DFT results

Compound & Space group & Functional & Result \\
\hline
SrMg$_2$Sb$_2$ & #164 & r²SCAN+rVV10 and r²SCAN & electron–LO-phonon coupling constant α$_e$ 0.704; stabilisation energy of the electron polaron 17 meV; electron polaron effective mass 0.37 m0; hole–LO-phonon Fröhlich coupling α$_h$ 0.696; h⁺ polaron binding energy 17 meV; effective mass of the hole polaron 0.52 m0 \\
YInS$_3$ & #40 & r²SCAN+rVV10 and r²SCAN & electron–LO-phonon coupling constant α$_e$ 1.52; stabilisation energy of the electron polaron 57 meV; hole–LO-phonon Fröhlich coupling α$_h$ 1.98; h⁺ polaron binding energy 77 meV; effective mass of the hole polaron 1.7 m0; mean energy of the longitudinal polar phonons 37 meV \\
melilite-type Ho$_2$Be$_2$SiO$_7$ & - & r2SCAN & electron–LO-phonon coupling constant α$_e$ 2.23; stabilisation energy of the electron polaron 164 meV; electron polaron effective mass 0.92 m0; mean energy of the longitudinal polar phonons 71 meV \\
CdZn4Te5 & P3m1 & r²SCAN+rVV10 and r²SCAN & electron–LO-phonon coupling constant α$_e$ 0.262; stabilisation energy of the electron polaron 6.4 meV; electron polaron effective mass 0.12 m0 \\
KCa4(BO3)3 & Ama2 & r2SCAN & electron–LO-phonon coupling constant α$_e$ 3.40; stabilisation energy of the electron polaron 182 meV; electron polaron effective mass 1.2 m0; mean energy of the longitudinal polar phonons 51 meV \\
PtSnS$_4$ & #12 & r²SCAN+rVV10 and r²SCAN & electron–LO-phonon coupling constant α$_e$ 0.588; stabilisation energy of the electron polaron 16 meV; electron polaron effective mass 0.72 m0; mean energy of the longitudinal polar phonons 27 meV \\
zinc hexafluorosilicate & #148 & r2SCAN & electron–LO-phonon coupling constant α$_e$ 3.50; stabilisation energy of the electron polaron 227 meV; electron polaron effective mass 1.2 m0; hole–LO-phonon Fröhlich coupling α$_h$ 10.3; mean energy of the longitudinal polar phonons 62 meV \\
Ba$_3$GeS$_5$ & #62 & r²SCAN+rVV10 and r²SCAN & electron–LO-phonon coupling constant α$_e$ 2.86; stabilisation energy of the electron polaron 80 meV; electron polaron effective mass 1.7 m0; hole–LO-phonon Fröhlich coupling α$_h$ 3.77; h⁺ polaron binding energy 108 meV \\
NdBi$_2$O$_4$Br & #123 & r2SCAN & electron–LO-phonon coupling constant α$_e$ 1.50; stabilisation energy of the electron polaron 64 meV; electron polaron effective mass 0.36 m0; hole–LO-phonon Fröhlich coupling α$_h$ 3.06; h⁺ polaron binding energy 135 meV; mean energy of the longitudinal polar phonons 42 meV \\
NaVTeO5 & P21/c & r2SCAN & electron–LO-phonon coupling constant α$_e$ 6.35; hole–LO-phonon Fröhlich coupling α$_h$ 5.79; mean energy of the longitudinal polar phonons 55 meV \\
beta-ZnP2 & P21/c & r2SCAN & electron–LO-phonon coupling constant α$_e$ 0.155; stabilisation energy of the electron polaron 4.8 meV; electron polaron effective mass 0.32 m0; hole–LO-phonon Fröhlich coupling α$_h$ 0.209; h⁺ polaron binding energy 6.5 meV; effective mass of the hole polaron 0.45 m0 \\
PbFCl-type zirconium oxysulfide & - & r2SCAN & electron–LO-phonon coupling constant α$_e$ 0.661; stabilisation energy of the electron polaron 38 meV; electron polaron effective mass 0.49 m0; hole–LO-phonon Fröhlich coupling α$_h$ 0.781; h⁺ polaron binding energy 45 meV; effective mass of the hole polaron 0.69 m0 \\
Sr2Al2O5 & Ima2 & r2SCAN & electron–LO-phonon coupling constant α$_e$ 2.47; stabilisation energy of the electron polaron 163 meV; electron polaron effective mass 0.81 m0; hole–LO-phonon Fröhlich coupling α$_h$ 5.17; h⁺ polaron binding energy 351 meV; mean energy of the longitudinal polar phonons 64 meV \\
layered lithium niobite & - & r2SCAN & electron–LO-phonon coupling constant α$_e$ 1.64; stabilisation energy of the electron polaron 110 meV; hole–LO-phonon Fröhlich coupling α$_h$ 0.843; h⁺ polaron binding energy 56 meV; effective mass of the hole polaron 0.80 m0 \\
CaAlAsO & #186 & r2SCAN & electron–LO-phonon coupling constant α$_e$ 1.07; stabilisation energy of the electron polaron 50 meV; electron polaron effective mass 0.42 m0; hole–LO-phonon Fröhlich coupling α$_h$ 1.29; h⁺ polaron binding energy 61 meV; effective mass of the hole polaron 0.98 m0 \\
Cu$_3$NbTe$_3$Se & #160 & r²SCAN+rVV10 and r²SCAN & electron–LO-phonon coupling constant α$_e$ 0.109; stabilisation energy of the electron polaron 2.3 meV; electron polaron effective mass 1.0 m0; hole–LO-phonon Fröhlich coupling α$_h$ 0.070; h⁺ polaron binding energy 1.4 meV; effective mass of the hole polaron 0.40 m0 \\
ordered BiSbTe$_{1.5}$Se$_{1.5}$ & #160 & r²SCAN+rVV10 and r²SCAN & electron–LO-phonon coupling constant α$_e$ 0.358; stabilisation energy of the electron polaron 6.2 meV; electron polaron effective mass 0.19 m0; hole–LO-phonon Fröhlich coupling α$_h$ 0.484; h⁺ polaron binding energy 8.5 meV; effective mass of the hole polaron 0.34 m0 \\
strontium orthogermanate & #33 & r2SCAN & electron–LO-phonon coupling constant α$_e$ 2.59; stabilisation energy of the electron polaron 130 meV; electron polaron effective mass 0.70 m0; hole–LO-phonon Fröhlich coupling α$_h$ 14.4; mean energy of the longitudinal polar phonons 48 meV \\
24R-SiC & R3m & r2SCAN & electron–LO-phonon coupling constant α$_e$ 0.454; stabilisation energy of the electron polaron 55 meV; electron polaron effective mass 0.58 m0; mean energy of the longitudinal polar phonons 121 meV \\
ordered ZnSnAs$_{1.5}$P$_{0.5}$ & #5 & r²SCAN+rVV10 and r²SCAN & electron–LO-phonon coupling constant α$_e$ 0.050; stabilisation energy of the electron polaron 1.6 meV; electron polaron effective mass 0.045 m0; hole–LO-phonon Fröhlich coupling α$_h$ 0.139; h⁺ polaron binding energy 4.6 meV; mean energy of the longitudinal polar phonons 33 meV \\
SrAg$_2$Te$_2$ & #164 & r²SCAN+rVV10 and r²SCAN & electron–LO-phonon coupling constant α$_e$ 0.496; stabilisation energy of the electron polaron 9.2 meV; electron polaron effective mass 0.15 m0; hole–LO-phonon Fröhlich coupling α$_h$ 0.847; h⁺ polaron binding energy 16 meV; effective mass of the hole polaron 0.49 m0 \\
BaGa2Se4 & I422 & r²SCAN+rVV10 and r²SCAN & electron–LO-phonon coupling constant α$_e$ 1.17; stabilisation energy of the electron polaron 26 meV; electron polaron effective mass 0.44 m0; hole–LO-phonon Fröhlich coupling α$_h$ 2.12; h⁺ polaron binding energy 47 meV \\
Tl2B12H12 & Fm-3 & r2SCAN & electron–LO-phonon coupling constant α$_e$ 6.20; hole–LO-phonon Fröhlich coupling α$_h$ 6.51; mean energy of the longitudinal polar phonons 14 meV \\
Sr$_4$SbAsO & #107 & r²SCAN+rVV10 and r²SCAN & electron–LO-phonon coupling constant α$_e$ 1.16; stabilisation energy of the electron polaron 29 meV; electron polaron effective mass 0.34 m0; hole–LO-phonon Fröhlich coupling α$_h$ 1.69; h⁺ polaron binding energy 44 meV; effective mass of the hole polaron 0.89 m0 \\
indium monosulfide & #58 & r2SCAN & electron–LO-phonon coupling constant α$_e$ 0.740; stabilisation energy of the electron polaron 24 meV; electron polaron effective mass 0.42 m0; hole–LO-phonon Fröhlich coupling α$_h$ 0.879; h⁺ polaron binding energy 29 meV; effective mass of the hole polaron 0.69 m0 \\
Lu$_3$TaO$_7$ & #2 & r2SCAN & electron–LO-phonon coupling constant α$_e$ 4.82; stabilisation energy of the electron polaron 344 meV; hole–LO-phonon Fröhlich coupling α$_h$ 4.19; h⁺ polaron binding energy 294 meV; mean energy of the longitudinal polar phonons 66 meV \\
SrAlO(BO$_3$) & #56 & r2SCAN & electron–LO-phonon coupling constant α$_e$ 3.01; stabilisation energy of the electron polaron 167 meV; electron polaron effective mass 0.97 m0; mean energy of the longitudinal polar phonons 53 meV \\
wurtzite boron arsenide & - & r2SCAN & electron–LO-phonon coupling constant α$_e$ 0.006; stabilisation energy of the electron polaron 0.53 meV; electron polaron effective mass 0.31 m0; hole–LO-phonon Fröhlich coupling α$_h$ 0.005; h⁺ polaron binding energy 0.46 meV; effective mass of the hole polaron 0.37 m0 \\
K$_2$In$_2$B$_2$P$_4$O$_{16}$(OH)$_2$ & #2 & r2SCAN & electron–LO-phonon coupling constant α$_e$ 2.87; stabilisation energy of the electron polaron 188 meV; electron polaron effective mass 1.1 m0; hole–LO-phonon Fröhlich coupling α$_h$ 10.4; mean energy of the longitudinal polar phonons 63 meV \\
antimony selenoiodide & #62 & r²SCAN+rVV10 and r²SCAN & electron–LO-phonon coupling constant α$_e$ 1.46; stabilisation energy of the electron polaron 21 meV; electron polaron effective mass 0.44 m0; mean energy of the longitudinal polar phonons 14 meV \\
Sr2P2S6 & P21/c & r2SCAN & electron–LO-phonon coupling constant α$_e$ 3.42; stabilisation energy of the electron polaron 94 meV; mean energy of the longitudinal polar phonons 26 meV \\
sodalite-type Mg$_4$P$_6$N$_{12}$S & - & r2SCAN & electron–LO-phonon coupling constant α$_e$ 1.18; stabilisation energy of the electron polaron 115 meV; electron polaron effective mass 0.61 m0; mean energy of the longitudinal polar phonons 96 meV \\